DFT results

1. RaMn2Cm2O7 (I4/mmm): r2SCAN+U total magnetization 0.00 μB per formula unit